DFT results

ScTiMn2 (space group P4/mmm) was studied in r²SCAN (remark: doubtful), where its cell volume V equals 69.09 Å³ and its number of formula units Z equals 1.
Al2TaNbO8 (space group Imm2) was studied in HSE06, where its cell volume V (24 atoms) equals 246.3 Å³.
zinc blende CdTe was studied in PBEsol, where its cell volume V equals 273.8 Å³ and its number of atoms in the cell equals 8.
Within PBEsol, Cs2Al2Sb2S (space group C2/m) is found to have a cell volume V of 462.1 Å³ and a number of atoms in the cell of 14.